DFT results

Calculations on tin antimonide (SnSb) (P-6m2, no. 187) with LDA yield a cell volume V of 51.27 Å³ and a number of formula units Z of 1.
With PBEsol, we obtain for Nb3WCo2Si4 (C2, no. 5) a cell volume V of 271.8 Å³ and a number of formula units Z of 2.
With r²SCAN+U, we obtain for Fe5Sn(PO4)6 (R3, no. 146) a cell volume V (hexagonal axes) of 1317 Å³ and a number of formula units Z of 3.
With optB88-vdW, we obtain for Y6As2P3Te (C2/m, no. 12) a cell volume V (24 atoms) of 586.7 Å³.
With SevenNet-0 (machine-learned potential), we obtain for LaNb2Ru3 (P4/mmm) a cell volume V (6 atoms) of 108.2 Å³.
With MACE-MPA-0 (machine-learned potential), we obtain for NiAgCu2 (P2_1/m, no. 11) a cell volume V of 107.0 Å³ and a number of atoms in the cell of 8.
With r²SCAN, we obtain for Mg6As (P4/mmm, no. 123) a cell volume V of 165.5 Å³, a number of atoms in the cell of 7 and a volume per atom of 23.64 Å³.
Calculations on InScAl2N4 (P3m1, no. 156) with PBEsol yield a cell volume V of 100.9 Å³, a number of formula units Z of 1 and a volume per atom of 12.61 Å³.
With r²SCAN, we obtain for CuZnAlSe3 (Cm, no. 8) a cell volume V (24 atoms) of 531.0 Å³.
With r²SCAN+rVV10, we obtain for SrFe2SiP (I4mm, no. 107) a cell volume V of 162.0 Å³ and a number of atoms in the cell of 10.
Calculations on Ca2Mg2Au4AlGa (C222, no. 21) with HSE06 yield a cell volume V of 429.7 Å³, a number of atoms in the cell of 20 and a volume per atom of 21.48 Å³.
With r²SCAN+rVV10, we obtain for Rb2Er2TeS6 (C2/m, no. 12) a cell volume V of 622.4 Å³, a number of atoms in the cell of 22 and a volume per atom of 28.29 Å³.
With PBEsol, we obtain for thorium(IV) nitride (Th3N4) (R-3m, no. 166) a cell volume V (hexagonal axes, 21 atoms) of 346.1 Å³.
With HSE06+D3, we obtain for Bi2OS2 (P4/nmm, no. 129) a cell volume V (Z = 2) of 215.5 Å³.
With r²SCAN+rVV10, we obtain for AgAuIn2Te4 (I-42m, no. 121) a cell volume V (Z = 2) of 530.7 Å³ and a volume per atom of 33.17 Å³.
Calculations on titanium dioxide-II (Pbcn, no. 60) with r²SCAN yield a cell volume V of 123.2 Å³ and a number of formula units Z of 4.
Calculations on Ca2TiTaN4 (R-3m, no. 166) with r²SCAN yield a cell volume V (hexagonal axes) of 282.7 Å³ and a number of formula units Z of 3.
With PBEsol, we obtain for Ir2B3 (P6_3/mmc, no. 194) a cell volume V (10 atoms) of 100.4 Å³.
With r²SCAN+rVV10, we obtain for hydrogen chloride (HCl) (R3, no. 146) a cell volume V (hexagonal axes) of 359.1 Å³ and a number of atoms in the cell of 18.
Calculations on YZrP2 (R-3m, no. 166) with r²SCAN+SOC yield a cell volume V (hexagonal axes, 12 atoms) of 245.2 Å³.
With r²SCAN, we obtain for MoCu6 (R-3, no. 148) a cell volume V (hexagonal axes, Z = 3) of 255.2 Å³.
Calculations on In2Ga3As2Sb3 (R3m, no. 160) with r²SCAN+rVV10 yield a cell volume V (hexagonal axes, 30 atoms) of 852.5 Å³.
Calculations on K2Cd2F4BrCl (I4mm, no. 107) with PBEsol yield a cell volume V (20 atoms) of 436.3 Å³.
Calculations on Hf2ZnN (Cmcm, no. 63) with r²SCAN yield a cell volume V of 239.4 Å³, a number of formula units Z of 4 and a volume per atom of 14.96 Å³.
With SevenNet-0 (machine-learned potential), we obtain for SrZn2As2 (P-3m1, no. 164) a cell volume V (Z = 1) of 115.8 Å³.
Calculations on Ca2RhCuGa (Imm2, no. 44) with PBEsol yield a cell volume V (10 atoms) of 200.0 Å³ and a volume per atom of 20.00 Å³.
With r²SCAN, we obtain for Ga2PSb (Pmc2_1, no. 26) a cell volume V of 193.8 Å³ and a number of atoms in the cell of 8.
Calculations on CaLa2Ir (R-3m) with PET-OMat-S (machine-learned potential) yield a cell volume V (hexagonal axes) of 451.1 Å³ and a number of atoms in the cell of 12.
Calculations on CdSnSeTe (Pmm2) with LDA yield a cell volume V of 107.0 Å³ and a number of atoms in the cell of 4.
With r²SCAN, we obtain for Ga2Al2NAs3 (P3m1, no. 156) a cell volume V (Z = 1) of 156.1 Å³.
With optB88-vdW, we obtain for LiNbO3-type ZnTiO3 (R3c) a cell volume V (hexagonal axes, 30 atoms) of 316.1 Å³.
Calculations on aluminum arsenate (AlAsO4) (R32, no. 155) with r²SCAN yield a cell volume V (hexagonal axes, Z = 6) of 626.8 Å³ and a volume per atom of 17.41 Å³.